Crystal, Symmetry, Case, Method, Remark, Result, observed
elpasolite Rb2KFeF6, -, start: r²SCAN, DFT (r2SCAN), -, r2SCAN mean-field band gap underlying one-shot GW 2.81 eV, -
MoZn7, "Fm-3m, cubic", -, DFT (r2SCAN), -, magnetic moment per atom 0.00 μB per atom, -
Li3CrF6, "R3, rhombohedral", -, r2SCAN+U, the magnetic order is undecided, magnetic moment per atom 0.30 μB per atom, -
antifluorite Li2Se, -, +1.6% uniaxial strain parallel to [001], DFT-PBEsol, -, D_calc 2.906 g/cm^3; average nearest-neighbor distance 2.583 Å; minimum first-shell coordination distance d_min of Se 2.583 Å; longest Se bond length in the first coordination shell 2.583 Å; average transverse strain -0.337 %, unstrained Li2Se (Fm-3m): density = 2.91 g/cm³
Ba2Rh3In(10-11) surface, "R-3m, rhombohedral", -, "learned potential, on a structure that it relaxed and DFT didn't", -, E_ads(N) from an ML potential on its own relaxed geometry without DFT relaxation 0.12 eV, -
Sr2AsF, "Pnma, orthorhombic", -, DFT (r2SCAN), -, D_calc 4.29 g/cm^3; energy relative to the most stable decomposition products -4 meV/atom; cohesive energy of the solid 4.27 eV/atom, -
ilmenite-type NiTiO3(0001) surface, -, thickness t = 18.4 Å, PBEsol+U, -, max. atomic spin moment ms 1.714 μ_B, -
Sn2Ge3SSe4, "Cm, monoclinic", "under biaxial strain of +1% in the (001) plane, other dimensions fixed", DFT (r2SCAN), -, strain energy 1.604 meV/atom; ⟨σ∥⟩ (tension positive) 1.135 GPa, -
O3-NaCoO2, -, +1% uniaxial strain parallel to [1-100], DFT-PBEsol, doubtful, orientationally averaged effective hole mass (harmonic average) 4.383 m₀, -
Ni(NH3)2Br2, "Cm, monoclinic", -, r2SCAN+rVV10, -, D_calc 3.16 g/cm^3; energy relative to the most stable decomposition products 45 meV/atom; cohesive energy of the solid 3.38 eV/atom, -
Bi4O5Te, C2/m, -, r2SCAN+rVV10, -, cell volume per atom 19.2 Å³/atom, -
YOs2Si2, "I4/mmm, tetragonal", -, DFT-PBE, -, cell volume per atom 16.8 Å³/atom, -
Mg2CuGa3, "P63/mmc, hexagonal", -, DFT (r2SCAN), -, D_calc 5.34 g/cm^3; energy relative to the most stable decomposition products 45 meV/atom; cohesive energy of the solid 2.78 eV/atom; N(EF) 0.28 per eV per atom, -
Li7NdC2, "P4/mmm, tetragonal", -, r2SCAN+rVV10, -, D_calc 2.03 g/cm^3; N(EF) 0.407 per eV per atom, -
GaB3N2As2, "P3m1, trigonal", -, GFN1-xTB (tight binding), -, lowest optical phonon frequency at Γ (imaginary shown as negative) 94.97 cm⁻¹, -
LiSc2NbC2, P63/mmc, -, DFT (r2SCAN), -, D_calc 3.67 g/cm^3; cohesive energy of the solid 5.76 eV/atom; N(EF) 0.51 per eV per atom, -